Computed values

With r2SCAN+rVV10, we obtain for YZn(100) (Pm-3m) grown on Pb(100) (Fm-3m), coincidence cell 2 a work of separation of 2.13 J/m², a shortest distance across of 3.36 Å and a contact potential of -0.708 eV.
Calculations on IrO2(110) (P42/mnm) grown on TeO3(12-32) (R-3c) with r2SCAN+rVV10 (remark: this method failed a lab check: work of separation) yield a work of separation of 1.70 J/m².
With r2SCAN+rVV10, we obtain for CuAlS2(110) (I-42d) grown on As2Te3(201) (C2/m) a work of separation of 0.27 J/m², a shortest distance across of 2.70 Å and an interface dipole of 1.08 eV.
Calculations on InGaSb2(100) (P-4m2) [zincblende (110)] grown on GaN(110) (F-43m) with r2SCAN+rVV10 yield a work of separation of 1.06 J/m², a shortest distance across of 2.03 Å and an interface dipole of 0.13 eV.
With r2SCAN+rVV10, we obtain for Ir(111) (Fm-3m) grown on TaIr3(111) (Pm-3m) a work of separation of 6.12 J/m², a shortest distance across of 2.72 Å and a contact potential of 0.167 eV.
Calculations on TiW(100) (Fd-3m) [bcc (100)] grown on TiC(100) (Fm-3m) with r2SCAN+rVV10 yield a work of separation of 4.89 J/m², a shortest distance across of 2.02 Å and a contact potential of -0.52 eV.
Calculations on RuAl2(111) (Fddd) grown on GaSb(110) (F-43m) with r2SCAN+rVV10 yield a work of separation of 1.41 J/m², a shortest distance across of 2.43 Å and an interface dipole of -0.26 eV.
Calculations on RuO2(100) (P42/mnm) grown on CdP2(100) (Pna21) with r2SCAN+rVV10 (remark: this method failed a lab check: work of separation) yield a work of separation of 1.04 J/m².
With r2SCAN+rVV10, we obtain for Rh(001) in contact with SnO2-terminated BaSnO3(001) (remark: this method failed a lab check: a work of adhesion's change between two substrates) a work of separation of 2.21 J/m², a work of adhesion (at most twice the metal's surface energy) of 2.21 J/m² and a contact angle of 106 degrees.
Calculations on SnO(001) (P4/nmm) grown on LiF(100) (Fm-3m) with r2SCAN+rVV10 yield a work of separation of 0.229 J/m², a shortest distance across of 3.22 Å and an interface dipole of 0.176 eV.
Calculations on NiAl(110) (Pm-3m) grown on Pd(100) (Fm-3m) with r2SCAN+rVV10 yield a work of separation of 4.18 J/m², a shortest distance across of 2.45 Å and a contact potential of -0.32 eV.
With r2SCAN+rVV10, we obtain for I4/mmm Ca2ZnN2(001) on Pnma LaBO3(101) a work of separation of 1.10 J/m², a shortest distance across of 2.36 Å and an interface dipole of -0.58 eV.
Calculations on Fm-3m ZrB12(110) on Fm-3m VN(100) with r2SCAN+rVV10 yield a work of separation of 2.23 J/m², a shortest distance across of 1.51 Å and a contact potential of 0.393 eV.
Calculations on Pt3Sn(111) on GaN(10−10) (wurtzite structure) with r2SCAN+rVV10 (remark: this method failed its lab check) yield a work of separation of 2.30 J/m², a work of adhesion (at most twice the metal's surface energy) of 2.30 J/m² and a contact angle of 70 degrees.
With r2SCAN+rVV10, we obtain for F-43m ZnSe(110) on Cc Cu2GeSe3(010) a work of separation of 1.07 J/m², a shortest distance across of 2.39 Å and an interface dipole of -0.297 eV.
With r2SCAN+rVV10, we obtain for Fm-3m Ag(111) on P63/mmc Hf(10-11), fit 2 a work of separation of 2.96 J/m², a shortest distance across of 2.71 Å and a contact potential of 0.675 eV.